DFT results

(101)-oriented PdFeOTe surface (P4/nmm), 3.5 Å thin film by HSE06 (remark: doubtful: it includes the strain energy of another functional's geometry) -> surface energy γ 0.3 J/m^2